Simulation summary

MACE-MPA-0 (machine-learned potential) run on trigonal Ba3O9Ru2Zr (space group P-3m1) finished: volume of the unit cell (Z = 1) = 210.1 Å³